Calculated properties

We ran r2SCAN on the (101) surface of intermetallic Sr4Ca5 (I4/mmm, No. 139) (outermost layer SrCa2, subsurface Sr2Ca) and found that its work function is 2.64 eV. We ran r2SCAN on intermetallic V3Cr2Rh (P4/mmm, No. 123) and found that its average atomic basin volume of vanadium from Bader analysis is 10.9 Å^3, its average atomic basin volume of chromium from Bader analysis is 13.6 Å^3 and its average atomic basin volume of rhodium from Bader analysis is 18.1 Å^3. When In_Bi in Ba2BiInSe5 (barium bismuth indium selenide) (Cmc21, No. 36) (in the growth that favours it most) is calculated with r²SCAN+rVV10 with HSE06 band edges (remark: further charges may be stable), the ΔE_f(q = 0) with the Fermi energy at the VBM is 0.27 eV, the ΔE_f(q = -1) with the Fermi energy at the VBM is 2.19 eV and the ΔE_f(q = -2) with the Fermi energy at the VBM is 4.05 eV. We ran Eliashberg theory (on r²SCAN's linear response, with PBEsol's spin-orbit correction) on Hf2CS MAX phase and found that its γ (r2SCAN, with SOC correction if any) is 1.55 mJ/(mol K²), its superconducting transition temperature from anisotropic Eliashberg theory in r2SCAN, including any correction for spin-orbit coupling is 0.0 K, its EPC constant λ (r2SCAN, SOC-corrected where applicable) is 0.16, its isotropic Eliashberg T_c (r2SCAN, SOC-corrected where applicable) is 0.0 K, its λ_ep⟨(ħω)²⟩ is 227 meV² and its logarithmic average phonon frequency ω_log in r2SCAN, including any spin-orbit correction is 25.2 meV. We ran r2SCAN on CaAgAlF6 (calcium silver aluminum fluoride) (P-31c, No. 163) and found that its conduction-band density-of-states effective mass is 0.61 mₑ, its N_c at 300 K is 1.2e+19 cm^-3, its E_CB2 − E_CB1 is 1.22 eV, its valence band DOS mass is 50 mₑ, its hole effective density of states (Nv) at 300 K is 8.9e+21 cm^-3 and its valence-band separation E_v1 − E_v2 is 0.00 eV. When SrThV2O8 (strontium thorium vanadium oxide) (P21/c, No. 14) is calculated with r²SCAN+U, the computed band gap is 3.91 eV. We ran r²SCAN+rVV10 on intermetallic Ba3AlBi3 (Cmce, No. 64) and found that its computed band gap is 0.56 eV. We ran r2SCAN on IrVO5 (iridium vanadium oxide) (C2/c, No. 15) and found that its ΔH_f is -1.58 eV atom⁻¹. We ran PET-MAD-S 1.6 (machine-learned potential) on Mg3CdTe4 (magnesium cadmium telluride) (P-43m, No. 215) (-1.5% uniaxial strain along [111]) and found that its mean atomic volume is 33.9 Å^3/atom. We ran r2SCAN on intermetallic NbFe4Pd (F-43m, No. 216) and found that its shear elastic modulus is 90.4 GPa, its modulus of elasticity is 233 GPa, its Poisson's ratio ν is 0.29, its calculated density is 8.85 g/cm3, its bulk modulus B is 183 GPa and its universal elastic anisotropy index is 0.36. When a-Ge0.5Te0.12Se0.38 is calculated with r²SCAN+rVV10 (remark: a learned potential made the glass), the mass density (ρ) is 4.96 g/cm3. When intermetallic YIrZn (P-62m, No. 189) is calculated with r2SCAN, the ΔH_f is -0.73 eV atom⁻¹. When Pt3Ge2 (Pnma) is calculated with r2SCAN, the CIE L* is 78, the a* coordinate in CIELAB color space is 1 and the CIE 1976 a,b chroma is 3. We ran r2SCAN on YMg2PaS6 (yttrium magnesium protactinium sulfide) (R3, No. 146) and found that its mean atomic volume is 23.0 Å^3/atom. We ran rVV10 on scandium oxybromide (Imma, No. 74) and found that its ΔH_f is -2.88 eV atom⁻¹. When Mo7Pt (P4/mmm) is calculated with PBEsol, the reflectance R at λ = 589 nm is 64.09 %, the index of refraction n for 589 nm light is 3.605, the 589 nm extinction coefficient is 4.354, the index of refraction n for 193 nm light is 0.944 and the 193 nm extinction coefficient is 3.043.